Calculated properties

Q: What does PET-OMat-S (machine-learned potential) give for Al₄AsP₃ in P3m1?
A: The volume of the conventional unit cell (8 atoms) is 172.1 Å³ and the volume per atom is 21.51 Å³.

Q: What does HSEsol give for Zn2Al2Se5 in P21?
A: The volume of the conventional unit cell is 421.6 Å³ and the number of atoms in the cell is 18.

Q: What does PET-MAD-S 1.6+D3(BJ) (machine-learned potential) give for Sr₃P₄ in Fdd2?
A: The volume of the unit cell (56 atoms) is 1428 Å³.

Task: estimate the r2SCAN meta-GGA result for VTaGe₂Si₂ in C2/m.
Answer: unit cell volume (12 atoms) 173.9 Å³

Task: estimate the DFT (PBE) result for SnGe in P63mc.
Answer: cell volume V 119.9 Å³, number of formula units Z 2 and volume per atom 29.98 Å³

Task: estimate the r2SCAN meta-GGA result for NbHfCN in P4/mmm.
Answer: unit cell volume (Z = 1) 45.84 Å³

Task: estimate the r2SCAN meta-GGA result for magnesium boron nitride (Mg₃BN₃) in P4/mmm.
Answer: unit cell volume 74.30 Å³, number of formula units Z 1 and volume per atom 10.61 Å³

Q: What does r2SCAN meta-GGA give for pyrite-type osmium disulfide in Pa-3?
A: The conventional cell volume (12 atoms) is 179.8 Å³.

Task: estimate the r2SCAN meta-GGA result for tungsten dioxide (WO₂) in Fm-3m.
Answer: unit cell volume (Z = 4) 119.0 Å³

Task: estimate the r²SCAN0 result for In3AlAs3Sb in Pmm2.
Answer: volume of the conventional unit cell 223.6 Å³ and number of formula units Z 1

Task: estimate the DFT (PBEsol) result for NiFe₄ in C2/m.
Answer: unit-cell volume 111.1 Å³, number of atoms in the cell 10 and volume per atom 11.11 Å³

Task: estimate the DFT (PBEsol) result for CuAgLi in Imm2.
Answer: unit cell volume 82.98 Å³ and number of formula units Z 2

Task: estimate the r2SCAN meta-GGA result for BeCN₂ in P-1.
Answer: unit cell volume 534.8 Å³ and number of atoms in the cell 56

Task: estimate the Stillinger-Weber (force field) result for ZnCd₃Se₄ in P3m1.
Answer: conventional cell volume 210.6 Å³, number of atoms in the cell 8 and volume per atom 26.32 Å³

Task: estimate the DFT (PBEsol) result for TiZrSe₄ in P-4m2.
Answer: cell volume (6 atoms) 131.6 Å³ and volume per atom 21.94 Å³

Task: estimate the r2SCAN meta-GGA result for Nb₆Ti₂Zr in C2/m.
Answer: conventional cell volume 330.3 Å³, number of formula units Z 2 and volume per atom 18.35 Å³

Task: estimate the PET-OMAD-S (machine-learned potential) result for SrAuIn2Ge in I4mm.
Answer: unit cell volume 239.9 Å³ and number of atoms in the cell 10

Q: What does HSE06 hybrid DFT give for P₃Cl₁₄Br in I4/m?
A: The conventional cell volume (Z = 2) is 1026 Å³ and the volume per atom is 28.50 Å³.

Task: estimate the rVV10 result for PtNbS₃Se in P3m1.
Answer: volume of the conventional unit cell (6 atoms) 123.3 Å³

Q: What does rVV10 give for V₃O₄Se₂ in P3m1?
A: The unit cell volume is 117.7 Å³ and the number of formula units Z is 1.

Task: estimate the DFT (PBE) result for HgMgS₂ in P-4m2.
Answer: volume of the conventional unit cell 99.44 Å³, number of formula units Z 1 and volume per atom 24.86 Å³

Task: estimate the r2SCAN meta-GGA result for ThCdLi₂Te₄ in P2/m.
Answer: unit-cell volume (Z = 1) 235.2 Å³

Q: What does SevenNet-0+D3(BJ) (machine-learned potential) give for In₆PSb₅ in C2?
A: The unit cell volume (24 atoms) is 799.9 Å³ and the volume per atom is 33.33 Å³.

Q: What does SevenNet-0 (machine-learned potential) give for AlInN₂ in Pmc2₁?
A: The unit cell volume is 104.9 Å³ and the number of formula units Z is 2.